tetragonal silicon disulfide by PET-OMAD-S (machine-learned potential) → cell volume V 261.2 Å³, number of atoms in the cell 12
Li2PbZrSe4 in Pmm2, No. 25 by DFT (PBE) → cell volume V 196.2 Å³, number of atoms in the cell 8
CuZnO2 in P3m1, No. 156 by DFT (PBEsol) → cell volume V (Z = 3) 137.3 Å³
NaCa3RuO6 in R-3c, No. 167 by DFT (r2SCAN) → cell volume V (hexagonal axes) 817.7 Å³, number of formula units Z 6, volume per atom 12.39 Å³
KHg4As3 in P4/mmm, No. 123 by PET-OMat-S (machine-learned potential) (remark: doubtful: it relaxed to a cell whose proportions differ from the given one's by over 8%) → cell volume V (8 atoms) 218.0 Å³, volume per atom 27.25 Å³
Gd3CuS5 in Cmc21, No. 36 by DFT (PBE) → cell volume V 751.3 Å³, number of formula units Z 4, volume per atom 20.87 Å³
MoNbN2 in P4/mmm by PET-OMat-S (machine-learned potential) → cell volume V 42.45 Å³, number of atoms in the cell 4, volume per atom 10.61 Å³
RbSrCaO6I in R3, No. 146 by r²SCAN+D4 → cell volume V (hexagonal axes, Z = 3) 480.0 Å³, volume per atom 16.00 Å³
YGa2Bi in P4/mmm, No. 123 by DFT (r2SCAN) → cell volume V (4 atoms) 92.40 Å³
NaMg2IO6 in Pnnm by DFT (r2SCAN) → cell volume V (20 atoms) 229.2 Å³
CaAsP in Pm, No. 6 by optB88-vdW → cell volume V (Z = 2) 132.8 Å³
CaCrAs2 in R-3m, No. 166 by DFT (r2SCAN) → cell volume V (hexagonal axes, Z = 3) 248.0 Å³
Mn4FeCoAl6 in Amm2, No. 38 by DFT (PBEsol) → cell volume V (Z = 2) 290.0 Å³
Ru5Pt in R32 by DFT (r2SCAN) → cell volume V (hexagonal axes, Z = 3) 247.7 Å³, volume per atom 13.76 Å³
Ir2Cu in P-6m2, No. 187 by DFT (r2SCAN) → cell volume V (Z = 2) 81.18 Å³
Y2GaAl in P4/mmm, No. 123 by DFT (PBEsol) → cell volume V (4 atoms) 89.10 Å³, volume per atom 22.28 Å³
clinopyroxene NaInGe2O6 by r²SCAN+rVV10 → cell volume V 494.8 Å³, number of atoms in the cell 40, volume per atom 12.37 Å³
LaPd4Al2 in I4/mmm, No. 139 by DFT (PBEsol) → cell volume V (14 atoms) 237.1 Å³
BaMgS2 in Pmmn, No. 59 by DFT (r2SCAN) → cell volume V 204.1 Å³, number of atoms in the cell 8
NbRuWTe6 in Pmn21, No. 31 by r²SCAN+rVV10 → cell volume V (36 atoms) 934.9 Å³
B2 YIr in Pm-3m by DFT (r2SCAN) → cell volume V 39.92 Å³, number of atoms in the cell 2
K2DyPuO6 in Fm-3m, No. 225 by DFT (r2SCAN) → cell volume V (Z = 4) 610.8 Å³, volume per atom 15.27 Å³
InTi3Se6 in P-3m1, No. 164 by r²SCAN+rVV10 → cell volume V (Z = 1) 223.9 Å³, volume per atom 22.39 Å³
BaSnZnSb2 in Cmc21 by DFT (PBEsol) → cell volume V (Z = 4) 600.6 Å³
In4NPAs2 in I-4, No. 82 by PET-OMat-S (machine-learned potential) → cell volume V 395.8 Å³, number of atoms in the cell 16
Ga2GeSiO7 in Cm, No. 8 by DFT (r2SCAN) → cell volume V (Z = 2) 242.1 Å³, volume per atom 11.00 Å³
SrCa2PdAl3Ge2 in Amm2 by MACE-MPA-0 (machine-learned potential) → cell volume V (Z = 2) 391.6 Å³, volume per atom 21.76 Å³
TiRuAl in P-62m by hybrid DFT (HSE06) → cell volume V (9 atoms) 134.0 Å³
LaAu2Sn2 in P4/nmm, No. 129 by DFT (r2SCAN) → cell volume V (Z = 2) 244.9 Å³
Ba4Zn2PNAs2 in Pm, No. 6 by MS-PBEl → cell volume V (Z = 1) 294.5 Å³
Al2In in Pmmn, No. 59 by mBEEF → cell volume V (Z = 2) 117.7 Å³, volume per atom 19.61 Å³
IrBiS in Pca21, No. 29 by PET-OMAD-S (machine-learned potential) → cell volume V (Z = 4) 231.4 Å³